Computed values

We ran DFT (PBEsol) on NbNiSi (Pnma) and found that its unit cell volume is 158.8 Å³, its number of formula units Z is 4 and its volume per atom is 13.24 Å³.